Calculations on the V_O defect in Nd₄Na₅Si₄O₁₆F (I4̄) (site 8g at 0.05 0.18 0.22) with HSE06 (remark: further charges may be stable; 4f levels left out) yield a transition level above valence band (+2/0) of 3.79 eV and a transition level below conduction band (+2/0) of 2.54 eV. Calculations on the Hfᵢ defect in ferroelectric orthorhombic HfO₂ with r²SCAN with HSE06 band edges (remark: further charges may be stable) yield a unpaired electrons (charge +4) of 0.00, a unpaired electrons (charge +3) of 1, a unpaired electrons (charge +1) of 1 and a unpaired electrons (charge 0) of 0.00. With r²SCAN, we obtain for Al₃Ir₂ (P3̄m1) an elastic constant (C11) of 286 GPa, an elastic constant (C12) of 133 GPa, an elastic constant (C13) of 125 GPa, an elastic constant (C33) of 341 GPa, an elastic constant (C44) of 69.3 GPa and an elastic constant (C14) of -12.7 GPa. With r²SCAN, we obtain for SnSiP₃ (Pnma) a nearest neighbours (P–P) of 2.17 Å, a nearest neighbours (Si–P) of 2.26 Å and a nearest neighbours (Sn–P) of 2.75 Å. Calculations on free holes in PrBa₂SbO₆ (R3̄) with r²SCAN+SOC yield a Seebeck coefficient at 300 K (doping 1e+18 per cm³) of 784 μV/K, a Seebeck coefficient at 300 K (doping 1e+19 per cm³) of 586 μV/K, a Seebeck coefficient at 300 K (doping 1e+20 per cm³) of 388 μV/K and a Seebeck coefficient at 300 K (doping 1e+21 per cm³) of 192 μV/K. Calculations on Na₂TeO₄ (I4̄2m) with r²SCAN0+SOC yield a computed smallest direct gap of 6.033 eV. With r²SCAN, we obtain for the (001) facet of Zn₂GeO₄ (P4₁22) a surface energy of 1.11 J/m². Calculations on Zn₅Ag₄Zr (P4/mmm) with r²SCAN yield a plasma frequency of 6.38 eV, a rms Fermi velocity of 8.50 ×10⁵ m/s, a resistivity times mean free path of 11.0 ×10⁻¹⁶ Ω m², a lowest plasma frequency of 5.37 eV, a highest plasma frequency of 6.82 eV and a resistivity times mean free path along best axis of 9.51 ×10⁻¹⁶ Ω m². With PET-MAD-S 1.6 (machine-learned potential), we obtain for Ti2N2O (I4/mmm) a shear modulus (Hill average) of 45.63 GPa, a Young's modulus (Hill average) of 125.1 GPa, an elastic constant C11 of 194.2 GPa, an elastic constant C12 of 166.4 GPa, an elastic constant C13 of 115.1 GPa and an elastic constant C33 of 275.2 GPa. Calculations on the (100) facet of NaH (Fm3̄m) (top layer NaH, then NaH) with r²SCAN yield an outer atoms move out from slab middle (Na) of -0.01 Å and an outer atoms move out from slab middle (H) of 0.01 Å. With r²SCAN, we obtain for RuMg₄Y₅ (P4/mmm) a states at the Fermi level per eV per atom of its element (Y 4d) of 1.11 and a states at the Fermi level per eV per atom of its element (Ru 4d) of 0.32. With r²SCAN with HSE06 band edges, we obtain for interstitial H in Y3AlO6 (Cmc21) (in the growth that favours it most) a formation energy with Fermi level at valence band top (charge +1) of -1.66 eV and a formation energy with Fermi level at valence band top (charge -1) of 5.27 eV. Calculations on holes in AuInSnSe3 (Cmcm) with r²SCAN+SOC (remark: The undoped crystal's own electrons and holes change the coefficient by 10 μV/K or more up to 10¹⁹ per cm³ at 600 K and up to 10¹⁹ at 900 K, and the second set's often at heavier doping and lower temperature too. Those values hang on the gap, and on giving electrons and holes the same relaxation time. r2SCAN usually makes a gap too narrow. HSE06 gives these bands a gap of 0.63 eV) yield a Seebeck coefficient at 900 K (doping 1e+18 per cm³) of 12 μV/K, a Seebeck coefficient at 900 K (doping 1e+19 per cm³) of 129 μV/K, a Seebeck coefficient at 900 K (doping 1e+20 per cm³) of 179 μV/K and a Seebeck coefficient at 900 K (doping 1e+21 per cm³) of 58 μV/K. Calculations on In₃GaAs₄ (P2/m) with r²SCAN yield a mean distance from In to its 6 nearest neighbours of 2.845 Å. Calculations on a random alloy of LuV0.25Ni0.75O3 (Pnma) with r²SCAN+U yield a volume of 10.6 Å³ per atom. With r²SCAN+D4, we obtain for Er₂AsCl₂ (P3̄m1) an exfoliation energy of 10.13 meV/Å². With r²SCAN with HSE06 band edges, we obtain for vanadium on the carbon site in 4H-SiC (P6₃mc) (site 2a at 0 0 0.19, in the growth that favours it most) a formation energy with Fermi level at valence band top (charge +2) of 4.56 eV, a formation energy with Fermi level at valence band top (charge +1) of 5.89 eV, a formation energy with Fermi level at valence band top (charge 0) of 7.81 eV, a formation energy with Fermi level at valence band top (charge -1) of 10.96 eV and a formation energy with Fermi level at valence band top (charge -2) of 14.24 eV. Calculations on Sr₄OF₆ (P4₂/nmc) with r²SCAN yield a formation energy of -3.98 eV per atom. Calculations on CrNbC₂ (P4/mmm) with LDA (VWN) yield a net magnetic moment of 0.41 μB per atom. With LDA, we obtain for GaNiPdHf (F4̄3m) a formation energy of -0.66 eV per atom. With r²SCAN+rVV10 with HSE06 band edges, we obtain for the ZnGeN₂(010) [Pna2₁]/HfO₂(010) [Pbca] heterojunction a valence offset (film less substrate) of 1.45 eV and a conduction offset (film less substrate) of -1.30 eV. With r²SCAN+rVV10, we obtain for Pt₃Ba₈P (R3̄m) a bulk modulus of 16 GPa. With r²SCAN, we obtain for Ni₃Cu₃Rh₂ (Pmmn) (2 + 2 superlattice) (remark: doubtful) a net magnetic moment of 0.45 μB per atom. With SCAN0, we obtain for Rb2K2Cd2SnSi (Amm2) a computed smallest direct gap of 1.392 eV.